Simulation summary

We ran r2SCAN with spin–orbit coupling on Y₄Zr₃O₁₂ (#1) and found that its spin-orbit-induced spin splitting in the valence band is 0.00 meV and its conduction band spin-splitting energy is 0.00 meV.

When Cu₂SO₄ (#70) is calculated with r2SCAN+rVV10 and r2SCAN, the frequency of the most intense IR-active phonon is 1084 cm-1, the intensity of the strongest IR band is 1345 km/mol, the total intensity of the IR-active modes is 3628 km/mol and the highest polar longitudinal optical phonon frequency is 1184 cm-1.

We ran r2SCAN on TaCoRu (P63/mmc) and found that its ε2 at 0.5 eV excluding the intraband (Drude) term is 54, its ε2 at 0.75 eV excluding the intraband (Drude) term is 36, its ε2 at 1 eV excluding the intraband (Drude) term is 29, its ε2 at 1.25 eV excluding the intraband (Drude) term is 26, its ε2 at 1.5 eV excluding the intraband (Drude) term is 27 and its ε2 at 2 eV excluding the intraband (Drude) term is 30.

When Ca₂YAg₃ (#123) is calculated with r2SCAN, the Re(ε) at 633 nm is -4.6 and the imaginary part of the dielectric constant at a wavelength of 633 nm is 6.6.

We ran r2SCAN+rVV10 on C16H15NOS (P1) and found that its electron density-of-states effective mass is 5.1 mₑ, its effective conduction band density of states (300 K) is 2.9e+20 cm⁻³, its energy separation between the two lowest conduction bands is 1.19 eV, its effective mass (holes) is 11 mₑ, its hole DOS effective mass is 7.6 mₑ and its hole effective density of states (Nv) at 300 K is 5.2e+20 cm⁻³.

We ran r2SCAN+rVV10 on LiNpSn₂Cl₈ (#2) and found that its E above hull is 89 meV/atom, its E_coh is 3.72 eV/atom, its D_calc is 3.82 g/cc and its formation energy per atom including spin-orbit coupling is -1.694 eV/atom.

When BaGe(AsO₄)₂ (#12) (at 600 K) is calculated with r2SCAN, the 100 × F_cubic/F_harmonic at classical thermal displacements is 20, the percentage contribution of four-phonon processes to the scattering of heat-carrying phonons is 24 and the percentage of lattice thermal conductivity from wave-like tunnelling is 30.

When BaAl₂O₄ (#173) is calculated with HSE06, the theoretical band gap Eg is 5.77 eV.

We ran r2SCAN on Cs₂NaPuF₆ (#225) and found that its E above hull is 6 meV/atom, its E_coh is 4.53 eV/atom, its D_calc is 5.55 g/cc and its formation energy per atom including spin-orbit coupling is -3.420 eV/atom.

When Ca₅Si₂N₆ (#12) is calculated with r2SCAN, the rms vibrational amplitude of N in the a direction at 298 K is 0.080 Å, the RMS atomic displacement (N, b axis, 298 K) is 0.092 Å and the square root of the c-axis mean-square displacement (MSD) of N at 298 K is 0.078 Å.

We ran MS-PBEl on Mo₂Co₅Rh (#38) and found that its DOS within ~0.2 eV of EF is 0.670 states/eV per atom, its DOS spin polarization near EF is 21.23 % and its max. atomic spin moment ms is 0.856 μ_B.

When Y₃MgRh₄ (#166) is calculated with r2SCAN, the Bader partial charge averaged over Y sites is 1.61 e, the Bader partial charge averaged over Mg sites is 1.55 e and the Bader partial charge averaged over Rh sites is -1.59 e.

When Mg₃Al₁₃ (#38) is calculated with r2SCAN, the E_f is 0.02 eV/atom.

When Mg₃Ga₃Sn (#65) is calculated with r2SCAN, the ε2 at 0.5 eV excluding the intraband (Drude) term is 172, the ε2 at 0.75 eV excluding the intraband (Drude) term is 143, the ε2 at 1 eV excluding the intraband (Drude) term is 85, the ε2 at 1.25 eV excluding the intraband (Drude) term is 52, the ε2 at 1.5 eV excluding the intraband (Drude) term is 34 and the ε2 at 2 eV excluding the intraband (Drude) term is 16.

When SrMnP₂O₇ (#14) is calculated with r2SCAN+U, the B0 is 68 GPa.

We ran PBEsol+DMFT on CaNiSn (P4/nmm) and found that its largest paramagnetic-state d-shell local moment at long times is 0.089 μ_B, its max. instantaneous d moment is 0.947 μ_B and its quasiparticle mass enhancement is 1.215.

When PtZnSn (#62) is calculated with r2SCAN, the ⟨V_Bader⟩(Pt) is 24.5 Å3, the ⟨V_Bader⟩(Zn) is 14.4 Å3 and the ⟨V_Bader⟩(Sn) is 20.2 Å3.

We ran r2SCAN+rVV10 on SrCaNiSi (#160) and found that its theoretical band gap Eg is 0.00 eV.

When Ca(VO)₂(PO₄)₂·4H₂O (#1) is calculated with r2SCAN+U, the TC is 1.1 K, the TMF is 3.4 K, the TCW is 3.4 K, the spin-wave bandwidth is 5.9 meV, the spin-wave stiffness coefficient is 1.7 meV Å² and the exchange stiffness A is 0.01 pJ/m.

When Ge₂HgS₂Te (#164) (at 3 GPa) is calculated with HSE06 (remark: doubtful), the theoretical band gap Eg is 0.31 eV.

When ZnCoO(PO4) (P-1) is calculated with r2SCAN+U, the B0 is 117 GPa.

When the (0001) Ba₃NiC₆ surface (#176) is calculated with RPBE, the E_ads(H) from RPBE is 0.44 eV.

We ran r2SCAN on Ruᵢ in O₆₆.₆₇Zr₃₃.₃₃ glass (mean over sites) (remark: the same calculation in HSE06 failed its lab check; a learned potential made the glass) and found that its ε(4+/3+) − Ev is 0.99 eV, its ε(3+/2+) − Ev is 1.55 eV, its ε(2+/+) − Ev is 2.60 eV, its ε(+/0) − Ev is 2.63 eV and its ε(2+/0) − Ev is 2.61 eV.

We ran r2SCAN with spin–orbit coupling on BiCdSe₂I (#12) (remark: The undoped crystal's own electrons and holes change the coefficient by 10 μV/K or more up to 10¹⁸ per cm³ at 900 K, and the second set's often at heavier doping and lower temperature too. Those values hang on the gap, and on giving electrons and holes the same relaxation time. r2SCAN usually makes a gap too narrow. HSE06 gives these bands a gap of 1.58 eV) and found that its intrinsic conductivity normalised by the relaxation time τ at 600 K is 4e-05 ×10¹⁸ per Ω m s and its intrinsic conductivity normalised by the relaxation time τ at 900 K is 0.0046 ×10¹⁸ per Ω m s.

We ran r2SCAN+rVV10 on Sc2Te3 (P-31c) (at 300 K) and found that its κL along a in a single 100 nm grain is 2.3 W m-1 K-1, its phonon thermal conductivity in the b direction inside one 100 nm grain is 2.3 W m-1 K-1 and its lattice thermal conductivity κL of an individual 100 nm crystallite along the c axis is 1.7 W m-1 K-1.

When BeGa2S4 (I-4) is calculated with r2SCAN, the S NQCC (absolute value) is 18.7 MHz and the highest ν_NQR(S) is 9.61 MHz.

We ran r2SCAN+rVV10 with HSE06 band edges on tetragonal InGaAs₂ (100) [zincblende (110)]/tetragonal BaTiO₃ (100) and found that its valence-band edge of InGaAs₂ above that of BaTiO₃ is 2.56 eV and its conduction-band edge of InGaAs₂ above that of BaTiO₃ is -0.17 eV.

We ran r2SCAN on La₄N₂Se₂S (#12) and found that its constant-volume specific heat (Cv, 298 K) is 0.263 J g⁻¹ K⁻¹.

We ran HSE06 with spin–orbit coupling on n-type carriers in Y₄AgBiS₈ (#160) and found that its maximum PF/τ at 300 K is 5.5 ×10¹⁰ W/(m K² s), its maximum PF/τ at 600 K is 15 ×10¹⁰ W/(m K² s) and its maximum PF/τ at 900 K is 22 ×10¹⁰ W/(m K² s).

When USbS (#139) is calculated with HSE06, the magnetic moment is 0.87 μ_B/atom.

When Cr on Zr's site in Cs2ZrF6 (P-3m1) is calculated with HSE06, the ε(+/0) − Ev is 1.83 eV, the Ec − ε(+/0) is 7.38 eV, the ε(0/-) − Ev is 4.37 eV, the Ec − ε(0/-) is 4.84 eV, the ε(-/2-) − Ev is 8.75 eV and the Ec − ε(-/2-) is 0.47 eV.

When Ho_Sr in Sr₆TiO₈ (#225) (in the growth that favours it most) is calculated with r2SCAN with HSE06 band edges (remark: further charges may be stable), the formation energy (EF = Eg/2) is -1.19 eV.